Calculated properties

r²SCAN gives Zr-for-Ni substitution at the NiSi2/Si interface, NiSi2(110) ∥ Si(110) (impurity sheet density 1.59×10¹⁴ cm⁻²) (remark: another sort of site lies lower; an idealized interface; this method failed its lab check) a segregation energy (from the interior of NiSi2) of -1.45 eV and a shift of the electron barrier (doped less clean) of -0.17 eV.
PBEsol gives a chlorine-for-sulfur substitution (next to 4 Zn) in ordered Mg0.4Zn0.6S0.8Se0.2 [No. 119] (sublattice concentration 1/12) a substitution energy of 1.69 eV.
r²SCAN+rVV10 with HSE06 band edges predicts that a zirconium-for-yttrium substitution in BaYAgSe3 (barium yttrium silver selenide) [No. 63] (remark: further charges may be stable) has a unpaired electrons (charge +1) of 0.00 and a unpaired electrons (charge 0) of 1.
HSE06 predicts that Sr2MoO5 (strontium molybdenum oxide) [No. 62] has a calculated least direct gap of 3.56 eV.
r²SCAN+U gives NiVO4 (nickel vanadium oxide) [No. 63] a formation energy of -1.69 eV per atom.
r²SCAN+rVV10 gives CdBeTe2 [Cm] an energy above hull of 38 meV/atom, a cohesive energy of 3.01 eV/atom, a density of 5.61 g/cm³ and a formation energy with spin-orbit coupling of -0.441 eV/atom.
r²SCAN+rVV10 gives Ca6PoSe5 [C2/m] a mean Bader charge (Ca) of 1.49 e, a mean Bader charge (Po) of -1.39 e and a mean Bader charge (Se) of -1.51 e.
r²SCAN gives Li2CeN2 (lithium cerium nitride) [No. 164] an isochoric specific heat at 298 K of 0.542 J/(g K).